Task: estimate the DFT (PBEsol) result for the (110) surface plane of Ca₄Mg₅Sc [P4/mmm, #123] (8.0 Å thick layer).
Answer: surface energy σ 0.7 J/m2

Q: What does HSE06 + SOC give for SrAg2SnSe4 [I222]?
A: The 300 K thermoelectric power (TEP) without doping is -148 μV K⁻¹, the 600 K thermoelectric power (TEP) without doping is -65 μV K⁻¹ and the 900 K thermoelectric power (TEP) without doping is -23 μV K⁻¹.

Q: What does DFT (r2SCAN) give for La6RhIr2N [R3]?
A: The average volume per atom is 28 Å³/atom.

Task: estimate the r2SCAN+rVV10 with HSE06 band edges result for orthorhombic BaCu₂Se₂ (001)/orthorhombic FeP₂ (010).
Answer: band offset VBM(film) − VBM(substrate) 0.69 eV and band offset CBM(film) − CBM(substrate) 0.76 eV

Q: What does r2SCAN + SOC give for valence-band holes in CaP₂Zn₂ [P3̄m1, #164] (remark: The undoped crystal's own electrons and holes change the coefficient by 10 μV/K or more up to 10¹⁸ per cm³ at 900 K, and the second set's often at heavier doping and lower temperature too. Those values hang on the gap, and on giving electrons and holes the same relaxation time. r2SCAN usually makes a gap too narrow. HSE06 gives these bands a gap of 1.51 eV)?
A: The maximum PF/τ at 300 K with a Seebeck coefficient of at least 100 μV/K in magnitude is 7.5 ×10¹⁰ W/(m K² s).

Task: estimate the PET-OMat-S (machine-learned potential) result for NScTi [Pnma, #62].
Answer: lowest zone-center optical phonon frequency (negative if imaginary) -75.27 cm^-1

Task: estimate the DFT (r2SCAN) result for Ga₆LaZn [P4/mmm, #123].
Answer: superconducting energy gap 0.11 meV, λ_L 40 nm, superconducting coherence length 1300 nm, renormalized Sommerfeld coefficient γ_0(1 + λ_ep) 7.6 mJ/(K² mol of formula units), N(E_F) for both spins 0.27 per eV per atom and Drude plasma frequency 6.1 eV

Q: What does DFT (r2SCAN) give for Ga₂Mg₃Sr [Immm, #71]?
A: The plasma frequency ω_p is 3.63 eV, the Fermi-surface rms average of v_F is 6.25 ×10⁵ m/s, the resistivity–mean free path product (ρλ) is 24.6 ×10⁻¹⁶ Ω m², the min. plasma freq. is 2.80 eV, the maximum plasma energy ħω_p is 4.16 eV and the product of resistivity and electron mean free path along the most favourable axis is 18.1 ×10⁻¹⁶ Ω m².